When Ag2SnTeS2 in Imm2, No. 44 is calculated with r2SCAN+rVV10, the average electron effective mass is 0.10 m0.